Computed values

Q: What does RPBE give for a (112)-oriented surface of HfNi₁₂In₂Ga₁₃ (I-4m2) (remark: relaxed again to a volume 8% larger than its try's)?
A: The C adsorption energy (RPBE) is 2.50 eV.

Task: estimate the RPBE result for the (112) surface of Ru2TiSb (I4/mmm) (slab: large).
Answer: C adsorption energy (RPBE) 2.16 eV, O adsorption energy (RPBE) -0.51 eV and RPBE adsorption energy of C relative to that of O 2.67 eV